Simulation summary

Crystal; Space group; Theory; Result
BeHgZn2Te2Se2; P1; HSE; "volume of the unit cell 204.6 Å³; number of formula units Z 1; volume per atom 25.57 Å³"
TiSiC2; P3m1; PET-OMat-S (machine-learned potential); volume of the unit cell (Z = 3) 142.8 Å³